Calculated properties

When BeAl2C2 in P-4m2 (carriers: electrons) is calculated with a model fitted to full electron-phonon transport (PBEsol, on bands fitted to HSE06's), the peak power factor with electrons is 33 μW/(cm K²).